DFT results

## GaFe2Zr in Fm-3m, No. 225
DFT-LDA results
average DOS within approximately ±0.2 eV of the Fermi level: 1.195 states/eV per atom
⟨vF⟩: 1.702 10⁵ m/s
spin polarisation in the vicinity of the Fermi level: -80.36 %
maximum local spin moment: 0.565 μB

## ZnNi2Y in Pmma, No. 51
hybrid DFT (HSE06) results
average DOS within approximately ±0.2 eV of the Fermi level: 0.412 states/eV per atom

## aluminium monotelluride in Fm-3m, No. 225, [001] axis strained uniaxially by +0.75%
DFT (r2SCAN) results
average DOS within approximately ±0.2 eV of the Fermi level: 0.435 states/eV per atom
⟨vF⟩: 9.858 10⁵ m/s
strain-induced change in total energy: 0.362 meV per atom
uniaxial tensile stress (negative in compression): 0.663 GPa

## SnAsO4 in I-4m2
DFT (PBEsol) results
average DOS within approximately ±0.2 eV of the Fermi level: 0.150 states/eV per atom

## ScSrS2 in R-3m, No. 166
mBEEF results
average DOS within approximately ±0.2 eV of the Fermi level: 0.466 states/eV per atom
⟨vF⟩: 4.716 10⁵ m/s

## V4CoNi4 in I4/mmm
DFT (r2SCAN) results
average DOS within approximately ±0.2 eV of the Fermi level: 1.288 states/eV per atom

## Ga2RhMg3 in Immm, No. 71, +2% [100] uniaxial strain, lateral dimensions fixed
DFT (r2SCAN) results
average DOS within approximately ±0.2 eV of the Fermi level: 0.432 states/eV per atom

## InAg2Ti in P4mm, No. 99
DFT (PBEsol) results
average DOS within approximately ±0.2 eV of the Fermi level: 0.754 states/eV per atom
⟨vF⟩: 3.466 10⁵ m/s
G_Hill: 37.31 GPa
Hill Young's modulus EH: 100.7 GPa
elastic tensor component C11: 152.1 GPa
elastic tensor component C12: 78.74 GPa

## ZrKTe2 in R3m, No. 160
hybrid DFT (HSE06) results
average DOS within approximately ±0.2 eV of the Fermi level: 0.483 states/eV per atom
⟨vF⟩: 4.716 10⁵ m/s

## Ag3Cu3Ti2 in Pmm2, No. 25, biaxially strained by +2.4% in the (001) plane, cell otherwise fixed
DFT (PBEsol) results
average DOS within approximately ±0.2 eV of the Fermi level: 0.726 states/eV per atom
strain-induced change in total energy: 13.73 meV per atom
average of the two in-plane principal stresses (tension taken as positive): 6.753 GPa

## Co2PtNi8 in C2/m, (100) surface, 6.1 Å film
DFT (PBEsol) results
average DOS within approximately ±0.2 eV of the Fermi level: 1.464 states/eV per atom
spin polarisation in the vicinity of the Fermi level: -76.63 %
maximum local spin moment: 2.036 μB

## GaSrN in P4/nmm, No. 129
WC results
average DOS within approximately ±0.2 eV of the Fermi level: 0.170 states/eV per atom

## Ga3WHf2 in R-3m, No. 166
r2SCAN+SOC results
average DOS within approximately ±0.2 eV of the Fermi level: 0.464 states/eV per atom

## Al3GaN2As2 in P3m1, No. 156, constrained to the GaAl3N2P2 lattice
DFT-LDA results
average DOS within approximately ±0.2 eV of the Fermi level: 0.081 states/eV per atom

## tantalum(IV) carbide in Cmcm, No. 63
DFT (r2SCAN) results
average DOS within approximately ±0.2 eV of the Fermi level: 0.253 states/eV per atom
⟨vF⟩: 7.664 10⁵ m/s

## Al4Cu5Ta in P4/mmm, No. 123, constrained to the TaCo5Al4 lattice
DFT-LDA results
average DOS within approximately ±0.2 eV of the Fermi level: 0.260 states/eV per atom

## La2MgN2(100) in I4/mmm, No. 139, film 9.3 angstroms in thickness
r2SCAN+SOC results
average DOS within approximately ±0.2 eV of the Fermi level: 0.475 states/eV per atom

## SnSi2 in P6/mmm
DFT (PBEsol) results
average DOS within approximately ±0.2 eV of the Fermi level: 0.546 states/eV per atom
⟨vF⟩: 11.11 10⁵ m/s
energy per atom referenced to the C2/m structure: 102.7 meV per atom

## GaPdMo in P-6m2, No. 187
WC results
remark: doubtful: the cell isn't fully relaxed
average DOS within approximately ±0.2 eV of the Fermi level: 0.804 states/eV per atom
⟨vF⟩: 4.048 10⁵ m/s

## vanadium tetraphosphide in C2/c, No. 15, -2.4% (100) biaxial strain
DFT-LDA results
average DOS within approximately ±0.2 eV of the Fermi level: 0.447 states/eV per atom
strain-induced change in total energy: 14.36 meV per atom
average of the two in-plane principal stresses (tension taken as positive): -6.598 GPa

## V2Ta3C5, (100) film, thickness ≈ 9 Å, indexed as {211} in the underlying cubic cell
DFT (r2SCAN) results
average DOS within approximately ±0.2 eV of the Fermi level: 0.319 states/eV per atom

## Ag6InSb in I4/mmm
HISS results
average DOS within approximately ±0.2 eV of the Fermi level: 0.186 states/eV per atom

## cobalt diselenide in C2/m, No. 12, pressurized to 9 GPa
mTASK results
average DOS within approximately ±0.2 eV of the Fermi level: 0.234 states/eV per atom

## Mn2AuLa in R3m, No. 160
revTPSS results
remark: not the ground state
average DOS within approximately ±0.2 eV of the Fermi level: 0.834 states/eV per atom
⟨vF⟩: 2.548 10⁵ m/s
spin polarisation in the vicinity of the Fermi level: -37.78 %
maximum local spin moment: 3.807 μB